r2SCAN with HSE06 band edges gives the Al_Ge defect in γ-Ge3N4 (Fd-3m) (Wyckoff position 16d at (0.5, 0.5, 0.5), chemical potentials set by the host's decomposition phases) (remark: further charges may be stable) a formation energy (EF = Eg/2) of 0.63 eV. r2SCAN with HSE06 band edges predicts that the C_P defect in chalcopyrite In0.5Ga0.5P (I-42d) (under the most favorable growth conditions for the defect) has a formation energy (EF = Eg/2) of 1.93 eV. r2SCAN with HSE06 band edges predicts that Si on Ga's site in InGaN2 (I-42d) (in equilibrium with the phases into which the crystal would decompose) (remark: Its formation energy is below zero at every Fermi level, so either the crystal takes up this defect in bulk, or a competing phase that would limit it isn't listed) has a formation energy (EF = Eg/2) of -1.03 eV. r2SCAN+rVV10 with HSE06 band edges gives the V_Al defect in ordered In0.5Al0.5As (R3m) (under the most favorable growth conditions for the defect) (remark: further charges may be stable) a formation energy (EF = Eg/2) of 2.46 eV. r2SCAN with HSE06 band edges gives the Y_i defect in YF3 (P-3c1) (under the most favorable growth conditions for the defect) a formation energy (EF = Eg/2) of -1.53 eV. r2SCAN with HSE06 band edges gives the Zn_Si defect in zinc-blende SiC (under the most favorable growth conditions for the defect) (remark: further charges may be stable) a formation energy (EF = Eg/2) of 4.00 eV. r2SCAN+rVV10 with HSE06 band edges predicts that the As_P defect in orthorhombic SiP2 (Pbam) (Wyck. 4h, x/a = 0.11, y/b = 0.61, z/c = 0.5, allowed chemical potentials that minimize the defect's E_f) (remark: Its formation energy is below zero at every Fermi level, so either the crystal takes up this defect in bulk, or a competing phase that would limit it isn't listed) has a formation energy (EF = Eg/2) of -0.13 eV. r2SCAN+rVV10 with HSE06 band edges predicts that the C_P defect in SrIn2P2 (P63/mmc) (under the most favorable growth conditions for the defect) has a formation energy (EF = Eg/2) of 1.82 eV. r2SCAN with HSE06 band edges gives substitutional praseodymium on the aluminum site in 3C-AlN (under the most favorable growth conditions for the defect) a formation energy (EF = Eg/2) of 3.26 eV. r2SCAN with HSE06 band edges gives the O_i defect in Mg2Mo3O8 (P63mc) (under the most favorable growth conditions for the defect) (remark: further charges may be stable) a formation energy (EF = Eg/2) of 3.71 eV. r2SCAN with HSE06 band edges predicts that the Li_i defect in Sr(NO3)2 (Pa-3) (atomic chemical potentials pinned by the products of host decomposition) (remark: further charges may be stable) has a formation energy (EF = Eg/2) of 0.64 eV. r2SCAN with HSE06 band edges gives the H_i defect in Na2MgSi5O12 pyroxene (under the most favorable growth conditions for the defect) a formation energy (EF = Eg/2) of 1.30 eV. r2SCAN with HSE06 band edges gives the O_i defect in WSb2O6 (P-1) (under the most favorable growth conditions for the defect) (remark: further charges may be stable) a formation energy (EF = Eg/2) of 2.28 eV. r2SCAN with HSE06 band edges gives the V_Se defect in marcasite-type FeSe2 (under the most favorable growth conditions for the defect) a formation energy (EF = Eg/2) of 3.12 eV. r2SCAN+rVV10 with HSE06 band edges predicts that the Se_Br defect in WOBr4 (I4) (atomic chemical potentials pinned by the products of host decomposition) (remark: further charges may be stable) has a formation energy (EF = Eg/2) of 1.23 eV. r2SCAN with HSE06 band edges gives the O_As defect in Ca5Ga2As6 (Pbam) (Wyck. 4h, x/a = 0.02, y/b = 0.41, z/c = 0.5, allowed chemical potentials that minimize the defect's E_f) (remark: further charges may be stable) a formation energy (EF = Eg/2) of 0.99 eV.